Compound & Symmetry & Theory & Result \\
\hline
tetragonal FePtAl2 & P4/mmm & r²SCAN & cell volume V (4 atoms) 53.52 Å³ \\
trigonal KNi3P2 & P-3m1 & r²SCAN & cell volume (6 atoms) 95.46 Å³ \\
monoclinic CoPtV2Si4 & Pm & LDA & cell volume 102.5 Å³; number of formula units Z 1; volume per atom 12.81 Å³ \\
trigonal ordered WSe0.5Te1.5 & P3m1 & rVV10 & unit cell volume (6 atoms) 151.3 Å³ \\